According to DFT-LDA, In2SeBr4 (I4/mmm) (remark: doubtful) has a mean electronic relative permittivity of 6.837 and a long-wavelength refractive index (mean over directions) of 2.615. According to DFT (r2SCAN), Sc2BiSb5S12 (P1) has a mean electronic relative permittivity of 8.632 and a long-wavelength refractive index (mean over directions) of 2.938. At the r2SCAN+D3(BJ) level, Y2S3 (Fddd) shows a mean electronic relative permittivity of 5.359 and a long-wavelength refractive index (mean over directions) of 2.315. Experimentally, Y2S3 (P21/m) has a refractive index of 2.61 (at 589 nm). At the AM05 level, CaBi2TiO6 (R3) (at 6 GPa) shows a mean electronic relative permittivity of 6.438, a long-wavelength refractive index (mean over directions) of 2.537 and a birefringence (extraordinary less ordinary index) of -0.152.